compound, symmetry, system, method, remark, result
BaMgH3F, Cmcm, -, r2SCAN meta-GGA, -, average Bader volume of Ba 25.1 Å³; average Bader volume of Mg 5.3 Å³; average Bader volume of H 11.7 Å³; average Bader volume of F 15.1 Å³
Ca2CoVO6, P21/m, -, r2SCAN+U, -, hole effective mass along b 0.54 m0; hole effective mass m_h* at 3° from [001] 4.1 m0; hole effective mass at 3° from the a* axis 10 m0
BaPdAgSn2, P4/nmm, -, r2SCAN meta-GGA, -, average Bader volume of Ba 26.9 Å³; average Bader volume of Pd 24.6 Å³; average Bader volume of Ag 23.8 Å³; average Bader volume of Sn 26.1 Å³
GeAsTe glass (atomic ratio Ge:As:Te = 32:32:36), -, -, r2SCAN with HSE06's shift, "a learned potential made the glass; this method failed a lab check: Tauc gap, between like materials", calculated Tauc optical gap 0.451 eV
HoTa3O9, P21/m, "gap: HSE06, wavelength: 589, thickness: 500", "r2SCAN with independent particles and HSE06's gap, where absorption reaches 1 per μm", "by direct transitions alone, 0.16 eV above the indirect gap", optical absorption edge taken at α = 1 μm⁻¹ 5.11 eV
Ba2LaZn2TaO8, P4/mmm, -, r2SCAN shifted to the HSE06 gap, -, refractive index n (λ → ∞) 2.08; ε_∞ 4.32; 589 nm refractive index 2.13; long-wavelength refractive-index anisotropy 0.029; Δn at 589 nm 0.028; direct absorption edge (α = 1 μm⁻¹) 4.08 eV
Sc4Rh7As6, Im-3m, -, r2SCAN meta-GGA, -, formation energy per atom -1.04 eV atom⁻¹
KVO3 (potassium metavanadate), Pbcm, -, r2SCAN meta-GGA, -, vibrational Helmholtz free energy at 50 K 65 meV atom⁻¹; vibrational Helmholtz free energy at 100 K 62 meV atom⁻¹; vibrational Helmholtz free energy at 200 K 48 meV atom⁻¹; vibrational Helmholtz free energy at 298 K 26 meV atom⁻¹; vibrational Helmholtz free energy at 600 K -78 meV atom⁻¹; vibrational Helmholtz free energy at 1000 K -271 meV atom⁻¹
(100)-oriented MnSnGeO6 surface, P42nm, "terminated by 2 O, with O beneath, from the bulk band edges", r2SCAN+U, -, surface electron affinity (EA) 6.73 eV
Rh2Cu3, R-3m, +1.5% biaxial strain in the (0001) plane, HSE03, -, calculated bandgap energy 0.00 eV
hexagonal V2AlC(0001)/cubic ZnS(111)A interface, -, -, r2SCAN+rVV10, -, closest atomic contact across the interface 2.26 Å
(101)-oriented Y5AgIn4 surface, P4/mmm, 10.5 Å thick film, r2SCAN meta-GGA, -, DOS near E_F (about ±0.2 eV) 0.862 states/eV per atom
Sc3Mg2Zr2, Cmmm, -, r2SCAN meta-GGA, -, formation energy per atom 0.01 eV atom⁻¹
Nb6Ru2Al, C2/m, -, r2SCAN meta-GGA, -, absorption cross section per unit volume of a small sphere in water from 400 to 700 nm 10 μm²/μm³; absorption cross section per unit volume of a small sphere in water from 700 to 1350 nm 3.1 μm²/μm³
BaCdO2, Pnma, -, r2SCAN+rVV10, -, bulk elastic modulus 99 GPa
(110)-oriented Rh4PtAl5 surface, P4/mmm, 6.2 Å thick film, HSE06 hybrid DFT, -, DOS near E_F (about ±0.2 eV) 0.274 states/eV per atom